crystal, symmetry, system, method, work function φ [eV]
Y₄SnTe₃, I4/mmm, "(001) surface plane, Y₂SnTe termination above Y", r2SCAN+rVV10, 3.55
TiRh₈, I4/mmm, (211) surface plane, r2SCAN meta-GGA, 4.60
Ca₃Ga₄Ge₂, C2/m, "(001) surface plane, Ga termination above Ca", r2SCAN meta-GGA, 3.77
YNiSi2, Cmcm, "(001) surface, no spin", r2SCAN meta-GGA, 4.12
La₄Ge₃, I4̄3d, "(100) surface plane, Ge termination above 2 La", r2SCAN meta-GGA, 3.63
KAg₃Au₂, P6/mmm, (112̄1) surface plane, r2SCAN meta-GGA, 3.62
Zr₄NbC₅, I4/mmm, "(101) surface plane, half a plane of Zr termination above C, Zr, C, Zr, C and Zr", r2SCAN meta-GGA, 3.14
HP-LaPtSn, -, "(0001) surface plane, Pt₂Sn₃ termination above La₃Pt", r2SCAN meta-GGA, 4.69